{"formula": "LaMnO4 (lanthanum manganese oxide)", "sg": "P21/c", "case": "absolute temperature 600 K", "xc": "r²SCAN+U", "phononic part of the thermal conductivity [W m-1 K-1]": 1.3, "κ_lat without phonon-isotope scattering [W m-1 K-1]": 1.3, "polycrystalline lattice thermal conductivity (100 nm grain size) [W m-1 K-1]": 1.3, "thermal diffusivity α (lattice only) [mm²/s]": 0.48, "C_V [MJ/(m³ K)]": 2.78, "heat-capacity-weighted anharmonic linewidth-to-frequency ratio in percent": 6.7}